First-principles data

Task: estimate the r2SCAN with spin–orbit coupling result for holes in Ca5Mo2N7 (space group P-1) (remark: The undoped crystal's own electrons and holes change the coefficient by 10 μV/K or more up to 10¹⁸ per cm³ at 900 K, and the second set's often at heavier doping and lower temperature too. Those values hang on the gap, and on giving electrons and holes the same relaxation time. r2SCAN usually makes a gap too narrow. HSE06 gives these bands a gap of 2.20 eV; The holes are so heavy that they may hop rather than move in bands, which the calculation assumes).
Answer: Seebeck coefficient at 900 K and a carrier concentration of 1e+18 cm⁻³ 692 uV/K, Seebeck coefficient at 900 K and a carrier concentration of 1e+19 cm⁻³ 515 uV/K, Seebeck coefficient at 900 K and a carrier concentration of 1e+20 cm⁻³ 316 uV/K and Seebeck coefficient at 900 K and a carrier concentration of 1e+21 cm⁻³ 100 uV/K

Task: estimate the r2SCAN with spin–orbit coupling result for holes in Bi2Se3 (space group P21/m) (remark: The undoped crystal's own electrons and holes change the coefficient by 10 μV/K or more up to 10¹⁹ per cm³ at 600 K and up to 10²⁰ at 900 K, and the second set's often at heavier doping and lower temperature too. Those values, of which some even have their sign reversed, hang on the gap, and on giving electrons and holes the same relaxation time. r2SCAN usually makes a gap too narrow. HSE06 gives these bands a gap of 0.62 eV).
Answer: Seebeck coefficient at 900 K and a carrier concentration of 1e+18 cm⁻³ -124 uV/K, Seebeck coefficient at 900 K and a carrier concentration of 1e+19 cm⁻³ 78 uV/K, Seebeck coefficient at 900 K and a carrier concentration of 1e+20 cm⁻³ 318 uV/K and Seebeck coefficient at 900 K and a carrier concentration of 1e+21 cm⁻³ 146 uV/K

Task: estimate the r2SCAN with spin–orbit coupling result for electrons in the conduction band of Mg3TeSe2 (space group Cc, #9).
Answer: Seebeck coefficient at 900 K and a carrier concentration of 1e+18 cm⁻³ -472 uV/K, Seebeck coefficient at 900 K and a carrier concentration of 1e+19 cm⁻³ -283 uV/K and Seebeck coefficient at 900 K and a carrier concentration of 1e+20 cm⁻³ -154 uV/K

Task: estimate the HSE06 with spin–orbit coupling result for holes in Bi3ScO6 (space group R-3).
Answer: Seebeck coefficient at 900 K and a carrier concentration of 1e+18 cm⁻³ 770 uV/K, Seebeck coefficient at 900 K and a carrier concentration of 1e+19 cm⁻³ 571 uV/K, Seebeck coefficient at 900 K and a carrier concentration of 1e+20 cm⁻³ 373 uV/K and Seebeck coefficient at 900 K and a carrier concentration of 1e+21 cm⁻³ 177 uV/K

Task: estimate the r2SCAN with spin–orbit coupling result for electrons in ZrS2 (space group R-3m) (remark: The undoped crystal's own electrons and holes change the coefficient by 10 μV/K or more up to 10¹⁸ per cm³ at 900 K, and the second set's often at heavier doping and lower temperature too. Those values hang on the gap, and on giving electrons and holes the same relaxation time. r2SCAN usually makes a gap too narrow. HSE06 gives these bands a gap of 1.62 eV).
Answer: Seebeck coefficient at 900 K and a carrier concentration of 1e+18 cm⁻³ -643 uV/K, Seebeck coefficient at 900 K and a carrier concentration of 1e+19 cm⁻³ -521 uV/K, Seebeck coefficient at 900 K and a carrier concentration of 1e+20 cm⁻³ -326 uV/K and Seebeck coefficient at 900 K and a carrier concentration of 1e+21 cm⁻³ -151 uV/K

Q: What does HSE06 with spin–orbit coupling give for electrons in the conduction band of cesium octafluororhenate(VII) (space group P4/nmm, #129) (remark: The electrons are so heavy that they may hop rather than move in bands, which the calculation assumes)?
A: The Seebeck coefficient at 900 K and a carrier concentration of 1e+18 cm⁻³ is -812 uV/K, the Seebeck coefficient at 900 K and a carrier concentration of 1e+19 cm⁻³ is -614 uV/K, the Seebeck coefficient at 900 K and a carrier concentration of 1e+20 cm⁻³ is -415 uV/K and the Seebeck coefficient at 900 K and a carrier concentration of 1e+21 cm⁻³ is -210 uV/K.

Task: estimate the HSE06 with spin–orbit coupling result for holes in Ba4Ti3O10 (space group Fmm2).
Answer: Seebeck coefficient at 900 K and a carrier concentration of 1e+18 cm⁻³ 839 uV/K, Seebeck coefficient at 900 K and a carrier concentration of 1e+19 cm⁻³ 641 uV/K, Seebeck coefficient at 900 K and a carrier concentration of 1e+20 cm⁻³ 442 uV/K and Seebeck coefficient at 900 K and a carrier concentration of 1e+21 cm⁻³ 242 uV/K

Task: estimate the r2SCAN with spin–orbit coupling result for holes in LaCuW2O8 (space group P-1) (remark: The undoped crystal's own electrons and holes change the coefficient by 10 μV/K or more up to 10¹⁸ per cm³ at 900 K, and the second set's often at heavier doping and lower temperature too. Those values hang on the gap, and on giving electrons and holes the same relaxation time. r2SCAN usually makes a gap too narrow. HSE06 gives these bands a gap of 2.63 eV).
Answer: Seebeck coefficient at 900 K and a carrier concentration of 1e+18 cm⁻³ 758 uV/K, Seebeck coefficient at 900 K and a carrier concentration of 1e+19 cm⁻³ 582 uV/K, Seebeck coefficient at 900 K and a carrier concentration of 1e+20 cm⁻³ 384 uV/K and Seebeck coefficient at 900 K and a carrier concentration of 1e+21 cm⁻³ 183 uV/K

Q: What does HSE06 with spin–orbit coupling give for electrons in the conduction band of Sr6TeSe3S2 (space group C2/m, #12)?
A: The Seebeck coefficient at 900 K and a carrier concentration of 1e+18 cm⁻³ is -629 uV/K, the Seebeck coefficient at 900 K and a carrier concentration of 1e+19 cm⁻³ is -431 uV/K, the Seebeck coefficient at 900 K and a carrier concentration of 1e+20 cm⁻³ is -238 uV/K and the Seebeck coefficient at 900 K and a carrier concentration of 1e+21 cm⁻³ is -77 uV/K.

Task: estimate the r2SCAN with spin–orbit coupling result for electrons in the conduction band of Mg3Ti2O7 (space group Cmc2_1, #36).
Answer: Seebeck coefficient at 900 K and a carrier concentration of 1e+18 cm⁻³ -839 uV/K, Seebeck coefficient at 900 K and a carrier concentration of 1e+19 cm⁻³ -641 uV/K, Seebeck coefficient at 900 K and a carrier concentration of 1e+20 cm⁻³ -443 uV/K and Seebeck coefficient at 900 K and a carrier concentration of 1e+21 cm⁻³ -248 uV/K

Task: estimate the HSE06 with spin–orbit coupling result for p-type conduction in Ag2MgScF7 (space group Imm2, #44) (remark: The holes are so heavy that they may hop rather than move in bands, which the calculation assumes).
Answer: Seebeck coefficient at 900 K and a carrier concentration of 1e+18 cm⁻³ 833 uV/K, Seebeck coefficient at 900 K and a carrier concentration of 1e+19 cm⁻³ 635 uV/K, Seebeck coefficient at 900 K and a carrier concentration of 1e+20 cm⁻³ 436 uV/K and Seebeck coefficient at 900 K and a carrier concentration of 1e+21 cm⁻³ 234 uV/K

Task: estimate the HSE06 with spin–orbit coupling result for p-type conduction in GaOF (space group P4_12_12, #92).
Answer: Seebeck coefficient at 900 K and a carrier concentration of 1e+18 cm⁻³ 820 uV/K, Seebeck coefficient at 900 K and a carrier concentration of 1e+19 cm⁻³ 622 uV/K, Seebeck coefficient at 900 K and a carrier concentration of 1e+20 cm⁻³ 424 uV/K and Seebeck coefficient at 900 K and a carrier concentration of 1e+21 cm⁻³ 231 uV/K

Task: estimate the HSE06 with spin–orbit coupling result for electrons in RuAsP (space group Pmn21).
Answer: Seebeck coefficient at 900 K and a carrier concentration of 1e+18 cm⁻³ -432 uV/K, Seebeck coefficient at 900 K and a carrier concentration of 1e+19 cm⁻³ -449 uV/K, Seebeck coefficient at 900 K and a carrier concentration of 1e+20 cm⁻³ -260 uV/K and Seebeck coefficient at 900 K and a carrier concentration of 1e+21 cm⁻³ -108 uV/K

Q: What does r2SCAN with spin–orbit coupling give for p-type conduction in platinic sulfate (space group C2/m, #12) (remark: The holes are so heavy that they may hop rather than move in bands, which the calculation assumes)?
A: The Seebeck coefficient at 900 K and a carrier concentration of 1e+18 cm⁻³ is 816 uV/K, the Seebeck coefficient at 900 K and a carrier concentration of 1e+19 cm⁻³ is 618 uV/K, the Seebeck coefficient at 900 K and a carrier concentration of 1e+20 cm⁻³ is 419 uV/K and the Seebeck coefficient at 900 K and a carrier concentration of 1e+21 cm⁻³ is 216 uV/K.

Q: What does r2SCAN with spin–orbit coupling give for electrons in the conduction band of C10H24BrN2NaO5 (space group C2, #5) (remark: The electrons are so heavy that they may hop rather than move in bands, which the calculation assumes)?
A: The Seebeck coefficient at 900 K and a carrier concentration of 1e+18 cm⁻³ is -784 uV/K, the Seebeck coefficient at 900 K and a carrier concentration of 1e+19 cm⁻³ is -586 uV/K, the Seebeck coefficient at 900 K and a carrier concentration of 1e+20 cm⁻³ is -387 uV/K and the Seebeck coefficient at 900 K and a carrier concentration of 1e+21 cm⁻³ is -184 uV/K.

Q: What does HSE06 with spin–orbit coupling give for holes in Y4Te3S4 (space group C2/m)?
A: The Seebeck coefficient at 900 K and a carrier concentration of 1e+18 cm⁻³ is 711 uV/K, the Seebeck coefficient at 900 K and a carrier concentration of 1e+19 cm⁻³ is 513 uV/K, the Seebeck coefficient at 900 K and a carrier concentration of 1e+20 cm⁻³ is 315 uV/K and the Seebeck coefficient at 900 K and a carrier concentration of 1e+21 cm⁻³ is 121 uV/K.

Task: estimate the r2SCAN with spin–orbit coupling result for p-type conduction in Gd2S3-type scandium sesquioxide.
Answer: Seebeck coefficient at 900 K and a carrier concentration of 1e+18 cm⁻³ 791 uV/K, Seebeck coefficient at 900 K and a carrier concentration of 1e+19 cm⁻³ 592 uV/K, Seebeck coefficient at 900 K and a carrier concentration of 1e+20 cm⁻³ 394 uV/K and Seebeck coefficient at 900 K and a carrier concentration of 1e+21 cm⁻³ 197 uV/K

Q: What does r2SCAN with spin–orbit coupling give for electrons in SrZnOTe (space group P63mc)?
A: The Seebeck coefficient at 900 K and a carrier concentration of 1e+18 cm⁻³ is -514 uV/K, the Seebeck coefficient at 900 K and a carrier concentration of 1e+19 cm⁻³ is -327 uV/K, the Seebeck coefficient at 900 K and a carrier concentration of 1e+20 cm⁻³ is -207 uV/K and the Seebeck coefficient at 900 K and a carrier concentration of 1e+21 cm⁻³ is -129 uV/K.

Task: estimate the r2SCAN with spin–orbit coupling result for electrons in the conduction band of Ba2GeTe2Se2 (space group P2_1/m, #11) (remark: The undoped crystal's own electrons and holes change the coefficient by 10 μV/K or more up to 10¹⁸ per cm³ at 900 K, and the second set's often at heavier doping and lower temperature too. Those values hang on the gap, and on giving electrons and holes the same relaxation time. r2SCAN usually makes a gap too narrow. HSE06 gives these bands a gap of 1.42 eV).
Answer: Seebeck coefficient at 900 K and a carrier concentration of 1e+18 cm⁻³ -595 uV/K, Seebeck coefficient at 900 K and a carrier concentration of 1e+19 cm⁻³ -442 uV/K, Seebeck coefficient at 900 K and a carrier concentration of 1e+20 cm⁻³ -247 uV/K and Seebeck coefficient at 900 K and a carrier concentration of 1e+21 cm⁻³ -83 uV/K

Task: estimate the r2SCAN with spin–orbit coupling result for holes in BaB2S4 (space group Cc).
Answer: Seebeck coefficient at 900 K and a carrier concentration of 1e+18 cm⁻³ 812 uV/K, Seebeck coefficient at 900 K and a carrier concentration of 1e+19 cm⁻³ 614 uV/K, Seebeck coefficient at 900 K and a carrier concentration of 1e+20 cm⁻³ 416 uV/K and Seebeck coefficient at 900 K and a carrier concentration of 1e+21 cm⁻³ 217 uV/K

Q: What does HSE06 with spin–orbit coupling give for electrons in the conduction band of Bi2GeSe4 (space group R3m, #160)?
A: The Seebeck coefficient at 900 K and a carrier concentration of 1e+18 cm⁻³ is 1 uV/K, the Seebeck coefficient at 900 K and a carrier concentration of 1e+19 cm⁻³ is -9 uV/K, the Seebeck coefficient at 900 K and a carrier concentration of 1e+20 cm⁻³ is -83 uV/K and the Seebeck coefficient at 900 K and a carrier concentration of 1e+21 cm⁻³ is -90 uV/K.

Task: estimate the r2SCAN with spin–orbit coupling result for p-type conduction in IrSF (space group P3m1, #156) (remark: The undoped crystal's own electrons and holes change the coefficient by 10 μV/K or more up to 10¹⁸ per cm³ at 900 K, and the second set's often at heavier doping and lower temperature too. Those values hang on the gap, and on giving electrons and holes the same relaxation time. r2SCAN usually makes a gap too narrow. HSE06 gives these bands a gap of 1.90 eV).
Answer: Seebeck coefficient at 900 K and a carrier concentration of 1e+18 cm⁻³ 561 uV/K, Seebeck coefficient at 900 K and a carrier concentration of 1e+19 cm⁻³ 492 uV/K, Seebeck coefficient at 900 K and a carrier concentration of 1e+20 cm⁻³ 299 uV/K and Seebeck coefficient at 900 K and a carrier concentration of 1e+21 cm⁻³ 134 uV/K

Q: What does HSE06 with spin–orbit coupling give for electrons in the conduction band of antifluorite dirubidium sulfide?
A: The Seebeck coefficient at 900 K and a carrier concentration of 1e+18 cm⁻³ is -504 uV/K, the Seebeck coefficient at 900 K and a carrier concentration of 1e+19 cm⁻³ is -308 uV/K and the Seebeck coefficient at 900 K and a carrier concentration of 1e+20 cm⁻³ is -132 uV/K.

Q: What does HSE06 with spin–orbit coupling give for electrons in the conduction band of ordered Mg0.2Cd0.8O (space group I4/m, #87)?
A: The Seebeck coefficient at 900 K and a carrier concentration of 1e+18 cm⁻³ is -432 uV/K, the Seebeck coefficient at 900 K and a carrier concentration of 1e+19 cm⁻³ is -240 uV/K and the Seebeck coefficient at 900 K and a carrier concentration of 1e+20 cm⁻³ is -87 uV/K.

Q: What does HSE06 give for p-type conduction in Tb2MgGe2 (space group P4/mbm, #127)?
A: The Seebeck coefficient at 900 K and a carrier concentration of 1e+18 cm⁻³ is 5 uV/K, the Seebeck coefficient at 900 K and a carrier concentration of 1e+19 cm⁻³ is 5 uV/K, the Seebeck coefficient at 900 K and a carrier concentration of 1e+20 cm⁻³ is 5 uV/K and the Seebeck coefficient at 900 K and a carrier concentration of 1e+21 cm⁻³ is 5 uV/K.

Task: estimate the r2SCAN with spin–orbit coupling result for holes in Ca3AsBr3 (space group Pm-3m).
Answer: Seebeck coefficient at 900 K and a carrier concentration of 1e+18 cm⁻³ 629 uV/K, Seebeck coefficient at 900 K and a carrier concentration of 1e+19 cm⁻³ 432 uV/K, Seebeck coefficient at 900 K and a carrier concentration of 1e+20 cm⁻³ 245 uV/K and Seebeck coefficient at 900 K and a carrier concentration of 1e+21 cm⁻³ 111 uV/K

Q: What does r2SCAN with spin–orbit coupling give for p-type conduction in AgCuGa2Te2Se2 (space group C2, #5) (remark: The undoped crystal's own electrons and holes change the coefficient by 10 μV/K or more up to 10¹⁸ per cm³ at 600 K and up to 10¹⁹ at 900 K, and the second set's often at heavier doping and lower temperature too. Those values, of which some even have their sign reversed, hang on the gap, and on giving electrons and holes the same relaxation time. r2SCAN usually makes a gap too narrow. HSE06 gives these bands a gap of 1.07 eV)?
A: The Seebeck coefficient at 900 K and a carrier concentration of 1e+18 cm⁻³ is -82 uV/K, the Seebeck coefficient at 900 K and a carrier concentration of 1e+19 cm⁻³ is 419 uV/K, the Seebeck coefficient at 900 K and a carrier concentration of 1e+20 cm⁻³ is 281 uV/K and the Seebeck coefficient at 900 K and a carrier concentration of 1e+21 cm⁻³ is 134 uV/K.

Q: What does r2SCAN with spin–orbit coupling give for electrons in C16H16I2O14Zn2 (space group C2) (remark: The electrons are so heavy that they may hop rather than move in bands, which the calculation assumes)?
A: The Seebeck coefficient at 900 K and a carrier concentration of 1e+18 cm⁻³ is -746 uV/K, the Seebeck coefficient at 900 K and a carrier concentration of 1e+19 cm⁻³ is -547 uV/K, the Seebeck coefficient at 900 K and a carrier concentration of 1e+20 cm⁻³ is -348 uV/K and the Seebeck coefficient at 900 K and a carrier concentration of 1e+21 cm⁻³ is -145 uV/K.

Q: What does HSE06 with spin–orbit coupling give for p-type conduction in CaY2S4 (space group Pnma, #62)?
A: The Seebeck coefficient at 900 K and a carrier concentration of 1e+18 cm⁻³ is 647 uV/K, the Seebeck coefficient at 900 K and a carrier concentration of 1e+19 cm⁻³ is 449 uV/K, the Seebeck coefficient at 900 K and a carrier concentration of 1e+20 cm⁻³ is 255 uV/K and the Seebeck coefficient at 900 K and a carrier concentration of 1e+21 cm⁻³ is 92 uV/K.

Task: estimate the r2SCAN with spin–orbit coupling result for p-type conduction in Pb2PdCl6 (space group P2_1/c, #14) (remark: The undoped crystal's own electrons and holes change the coefficient by 10 μV/K or more up to 10¹⁸ per cm³ at 900 K, and the second set's often at heavier doping and lower temperature too. Those values hang on the gap, and on giving electrons and holes the same relaxation time. r2SCAN usually makes a gap too narrow. HSE06 gives these bands a gap of 2.83 eV).
Answer: Seebeck coefficient at 900 K and a carrier concentration of 1e+18 cm⁻³ 759 uV/K, Seebeck coefficient at 900 K and a carrier concentration of 1e+19 cm⁻³ 571 uV/K, Seebeck coefficient at 900 K and a carrier concentration of 1e+20 cm⁻³ 372 uV/K and Seebeck coefficient at 900 K and a carrier concentration of 1e+21 cm⁻³ 169 uV/K

Q: What does r2SCAN with spin–orbit coupling give for p-type conduction in Y2ScIn3Se6 (space group C2/m, #12) (remark: The undoped crystal's own electrons and holes change the coefficient by 10 μV/K or more up to 10¹⁸ per cm³ at 900 K, and the second set's often at heavier doping and lower temperature too. Those values hang on the gap, and on giving electrons and holes the same relaxation time. r2SCAN usually makes a gap too narrow. HSE06 gives these bands a gap of 0.95 eV)?
A: The Seebeck coefficient at 900 K and a carrier concentration of 1e+18 cm⁻³ is 277 uV/K, the Seebeck coefficient at 900 K and a carrier concentration of 1e+19 cm⁻³ is 263 uV/K and the Seebeck coefficient at 900 K and a carrier concentration of 1e+20 cm⁻³ is 111 uV/K.

Q: What does r2SCAN with spin–orbit coupling give for electrons in the conduction band of CaInF5 (space group C2/c, #15)?
A: The Seebeck coefficient at 900 K and a carrier concentration of 1e+18 cm⁻³ is -581 uV/K, the Seebeck coefficient at 900 K and a carrier concentration of 1e+19 cm⁻³ is -384 uV/K, the Seebeck coefficient at 900 K and a carrier concentration of 1e+20 cm⁻³ is -196 uV/K and the Seebeck coefficient at 900 K and a carrier concentration of 1e+21 cm⁻³ is -61 uV/K.